Ir$_2$Zn$_3$ [P$\bar{3}$m1] was studied in PBEsol, where its elastic constant C44 equals 33.64 GPa, its Poisson's ratio (Hill average) equals 0.351, its longitudinal speed of sound in a polycrystal equals 4.307 km/s, its transverse speed of sound in a polycrystal equals 2.064 km/s and its elastic Debye temperature equals 277.5 K.
Ca$_2$La$_3$Rh$_2$ [C2/m] was studied in r2SCAN, where its absorption of a small sphere in water (400 to 700 nm) equals 21 μm²/μm³ and its absorption of a small sphere in water (700 to 1350 nm) equals 5.7 μm²/μm³.